{"formula": "fibrous red phosphorus (P)", "case": "(1̄11)-oriented surface, outermost layer 12 P, subsurface P, from the bulk band edges", "xc": "r²SCAN+rVV10", "CBM depth below vacuum [eV]": 3.91}
{"formula": "KAs₄O₆N₃", "sg": "P6/mmm", "xc": "r²SCAN", "energy above the ground-state hull [meV atom⁻¹]": 99, "atomization energy per atom [eV atom⁻¹]": 4.11, "crystal density [g cm⁻³]": 3.49}
{"formula": "monoclinic AlGaO₃", "sg": "C2/m", "case": "at 600 K", "xc": "r²SCAN", "phonon frequency below which 50% of the heat is carried [1/cm]": 105, "phonon frequency below which 90% of the heat is carried [1/cm]": 293}
{"formula": "NiCr3(OH)6Cl2", "sg": "R-3m", "xc": "r²SCAN+U", "width of the fully spin-polarized energy window below the VBM [eV]": 2.25, "opposite-spin CBM relative to the overall CBM [eV]": 0.32}
{"formula": "Ta₂Ba₃O₇", "sg": "I4/mmm", "xc": "r²SCAN", "remark": "without LO-TO splitting", "maximum zone-center phonon frequency (no LO-TO splitting) [1/cm]": 555}
{"formula": "SnCdAg₂Se₃S", "sg": "Cm", "case": "(001)-oriented surface", "xc": "r²SCAN", "surface energy [J/m^2]": 0.23}
{"formula": "Mo₂Nd₂O₇", "sg": "I4₁/a", "xc": "r²SCAN+U and HSE06", "ε_∞": 6.03, "ionic dielectric constant": 20.1, "optical refractive index": 2.45, "birefringence Δn": 0.012, "reflectance in the transparent region below the gap": 0.177, "electronic contribution to the polarizability [Å³ per formula unit]": 21.8}
{"formula": "In₂CuPt₂Hf₃Sb", "sg": "I4̄m2", "xc": "HSE", "theoretical minimum direct energy gap [eV]": 0.68, "theoretical energy gap including spin-orbit interaction [eV]": 0.42}
{"formula": "amorphous Si52Y29K13Ca6 oxide", "xc": "r²SCAN+rVV10", "remark": "a learned potential made the glass", "volumetric mass density [g cm⁻³]": 3.27}
{"formula": "Sr2ZnAsP", "sg": "P21/m", "xc": "r²SCAN+rVV10", "3p orbital population per P atom (occupied states)": 4.9, "centre of gravity of the occupied P 3p states with respect to the top of the valence band [eV]": -1.77}
{"formula": "YZn11Ge", "sg": "C2/m", "xc": "r²SCAN", "average Bader charge of Y [e]": 1.61, "average Bader charge of Zn [e]": -0.09, "average Bader charge of Ge [e]": -0.60}
{"formula": "SnVSe₃Te", "sg": "C2/m", "case": "on the lattice of VPtSe3Te", "xc": "rev-vdW-DF2", "DOS within ~0.4 eV of E_F [states/eV per atom]": 0.632, "electron spin polarization in an energy window around E_F [%]": 25.90, "largest on-site spin moment [Bohr magnetons]": 0.804}
{"formula": "barium antimonate", "sg": "P3̄1m", "case": "Cl substitutional on O", "xc": "r²SCAN with HSE06 band edges", "unpaired electron number in the q = +1 state": 0.00, "unpaired electron number in the q = 0 state": 1, "unpaired electron number in the q = -1 state": 0.00}
{"formula": "Sn₆Rh₄Ba", "sg": "I4̄2m", "case": "(001)-oriented surface, 14.4 Å film", "xc": "optB88-vdW", "remark": "doubtful: it includes the strain energy of another functional's geometry", "surface energy [J/m^2]": 0.85}
{"formula": "MoNi4", "sg": "R-3m", "xc": "GGA-PBEsol", "heat of formation [eV atom⁻¹]": 0.12}
{"formula": "Sn₂PtMg", "sg": "P2₁/m", "xc": "r²SCAN", "magnesium electric field gradient (V_zz) [×10²¹ V/m²]": -1.96, "quadrupole asymmetry parameter for magnesium": 0.98, "size of the Mg NMR quadrupolar coupling C_Q [MHz]": 9.42, "maximum magnesium nuclear quadrupole resonance (NQR) frequency [MHz]": 2.50, "tin electric field gradient (V_zz) [×10²¹ V/m²]": 6.91, "quadrupole asymmetry parameter for tin": 0.39}
{"formula": "Pd₃BaGe", "sg": "Imma", "case": "neutral Ge vacancy defect, 30-atom cell, from the pure elements", "xc": "r²SCAN", "ΔE_f [eV]": 2.62}
{"formula": "amorphous (Ta₂O₅)₀.₆₁₃(TiO₂)₀.₂₂₆(SiO₂)₀.₁₆₁", "xc": "r²SCAN+rVV10", "remark": "a learned potential made the glass", "volumetric mass density [g cm⁻³]": 6.70}
{"formula": "MgAs₂Te₄", "sg": "R3̄m", "xc": "r²SCAN+rVV10 and r²SCAN", "frequency of the most intense IR-active phonon [1/cm]": 57, "infrared intensity I_IR of the strongest IR-active phonon [km/mol]": 3248, "ΣI_IR [km/mol]": 6611, "highest infrared-active longitudinal optical mode frequency [1/cm]": 262}
{"formula": "Ga₂GeO₅", "sg": "Cmcm", "xc": "HSE", "heat of formation [eV atom⁻¹]": -1.81}
{"formula": "Nd₃WO₉B", "sg": "P6₃", "case": "at 300 K", "xc": "r²SCAN", "median heat-carrier MFP [nm]": 33, "median velocity of the phonons responsible for heat conduction [km s⁻¹]": 2.7, "κ-weighted median phonon relaxation time [ps]": 9.8}
{"formula": "vanadium(III) oxybromide", "sg": "Pmmn", "case": "at 300 K", "xc": "r²SCAN+U+rVV10", "lattice heat conductivity [W m-1 K-1]": 10, "phonon thermal conductivity of the isotopically pure crystal [W m-1 K-1]": 11, "phonon thermal conductivity κ_ph in grains of size 100 nm [W m-1 K-1]": 7.0, "phonon thermal diffusivity D_ph [mm²/s]": 5.4, "volumetric specific heat at constant volume [MJ/(m³ K)]": 1.93, "heat-capacity-weighted anharmonic phonon linewidth as a percentage of frequency": 1.5}
{"formula": "La6Mg5Al", "sg": "Cmmm", "xc": "r²SCAN", "D(E_F) [per eV per atom]": 0.98}
{"formula": "BiSr₄AsO", "sg": "I4mm", "xc": "r²SCAN + spin-orbit coupling", "intrinsic Seebeck coefficient at 600 K with DOS scattering [uV/K]": -556, "intrinsic Seebeck coefficient at 900 K with DOS scattering [uV/K]": -364}
{"formula": "HfVCAs", "sg": "P63mc", "xc": "r²SCAN", "bulk modulus [GPa]": 191}
{"formula": "Sn₂InAu₂Mg", "sg": "P4̄m2", "xc": "r²SCAN", "elastic shear modulus [GPa]": 28, "modulus of elasticity [GPa]": 75}
{"formula": "Al₈ScY₃", "sg": "P3m1", "xc": "r²SCAN", "remark": "metallic, and in good metals electrons carry most of the heat", "bulk-to-shear modulus ratio": 1.28, "longitudinal speed of sound [km s⁻¹]": 6.90, "sound velocity v_T (shear mode) [km s⁻¹]": 4.26, "average speed of sound [km s⁻¹]": 4.70, "Θ_D [K]": 519, "amorphous limit of the lattice thermal conductivity [W m-1 K-1]": 1.2}
{"formula": "Pa₃LiK₃Se₈", "sg": "R3̄m", "xc": "r²SCAN+rVV10", "total magnetic moment per atom [μB/atom]": 0.20}
{"formula": "Ga₂Hf", "sg": "I4₁/amd", "xc": "r²SCAN", "bare Drude plasma energy [eV]": 4.25, "minimum unscreened plasma energy over polarizations [eV]": 3.57, "ħω of the lowest plasmon [eV]": 15.98, "solar absorptance at zero transmittance [%]": 41, "VLT (10 nm film) [%]": 16, "width of the energy range where the principal components of Re ε differ in sign [eV]": 0.00}
{"formula": "In₁₂PdLa₄", "sg": "Im3̄m", "xc": "r²SCAN", "bare Drude plasma energy [eV]": 3.27, "ħω of the lowest plasmon [eV]": 11.75, "−ε_1/ε_2 at 633 nm": 0.62, "solar absorptance at zero transmittance [%]": 32, "VLT (10 nm film) [%]": 21, "interband ε_2 averaged over 800–2500 nm": 54}
{"formula": "Cu₂Ti₃NbP₆O₂₄", "sg": "R3", "xc": "r²SCAN+U", "energy above the ground-state hull [meV atom⁻¹]": 57, "crystal density [g cm⁻³]": 3.42}
{"formula": "NbTaY₂O₈", "sg": "P2", "xc": "HSE06+BSE", "binding energy of the lowest Q = 0 exciton [eV]": 1.133, "spectral position of the lowest-energy bright exciton [eV]": 4.867, "R(589 nm) [%]": 14.23, "optical constant n at 589 nm": 2.212}